DFT results

With r2SCAN, we obtain for Ti3CAs in Cmcm a maximum phonon energy of 82 meV.
Calculations on MnP-type ZrTe with PBEsol+SOC yield a maximum phonon energy of 28 meV.
With r2SCAN, we obtain for Ag1 Li2 Sn1 in F-43m a maximum phonon energy of 44 meV.
With r2SCAN, we obtain for Nb1 Pd4 in I4/m a maximum phonon energy of 26 meV.
With PBEsol+SOC, we obtain for B2 IrGa a maximum phonon energy of 31 meV.
Calculations on Al5 Mg1 Y6 in Cmmm with r2SCAN yield a maximum phonon energy of 35 meV.
Calculations on Ge2 Ti1 in Cmcm with r2SCAN yield a maximum phonon energy of 35 meV.
With r2SCAN, we obtain for Cu4 Ge4 Y3 in Immm a maximum phonon energy of 31 meV.
With r2SCAN, we obtain for Ge1 Mg1 Rh4 Zn2 in P4/mmm a maximum phonon energy of 41 meV.
With PBEsol on HSE06 bands+SOC, we obtain for holes in rhombohedral BaTiO<sub>3</sub> (remark: At their thermal speed the carriers would travel less than 0.5 nm between collisions, so transport in bands, which the calculation assumes, doesn't hold) a maximum phonon energy of 94 meV.
With r2SCAN, we obtain for Y3MgRh4 in R-3m a maximum phonon energy of 33 meV.
Calculations on rock-salt HfN in Fm-3m with PBEsol+SOC yield a maximum phonon energy of 67 meV.
With r2SCAN, we obtain for Ga2Ti5N3 in R-3m a maximum phonon energy of 76 meV.
Calculations on Bi2 P1 Zr6 in P-62m with PBEsol+SOC yield a maximum phonon energy of 52 meV.
Calculations on Hf1 N2 Ti1 in R-3m with PBEsol+SOC yield a maximum phonon energy of 70 meV.